Simulation summary

According to r2SCAN meta-GGA, AlRuCoY2 (Imm2, #44) has a net magnetic moment μ of 0.00 μB/atom.

According to HISS, Ir4Fe (I4/m, #87) (remark: not the ground state) has a net magnetic moment μ of 0.84 μB/atom.

According to HSE06 hybrid DFT, FeVSb (P63/mmc, #194) (remark: doubtful) has a net magnetic moment μ of 1.20 μB/atom.

According to r2SCAN meta-GGA, Sn2LaCa (Pmmn, #59) has a net magnetic moment μ of 0.00 μB/atom.

At the r2SCAN meta-GGA level, AuPd6V2 (Fmmm, #69) shows a net magnetic moment μ of 0.00 μB/atom.

According to r2SCAN meta-GGA, Rh3RuCe2P4 (P-4m2, #115) has a net magnetic moment μ of 0.00 μB/atom.

At the r2SCAN+U+rVV10 level, MnKCs2Cl6 (I4/mmm, #139) shows a net magnetic moment μ of 0.40 μB/atom.

According to r2SCAN0, T′-CuNd2O4 (remark: in its own antiferromagnetic order; 4f moments left out) has a net magnetic moment μ of 0.00 μB/atom.